Computed values

compound  space group  method  wavenumber of the lowest-lying optical phonon at the Brillouin zone centre (negative if imaginary) [1/cm]  mean clamped-ion dielectric constant  isotropically averaged refractive index n(λ → ∞)  Δn (ne − no)
hexagonal lanthanum lutetium oxide  P-6m2  r2SCAN+D3(BJ)  83.13  3.446  1.856  0.242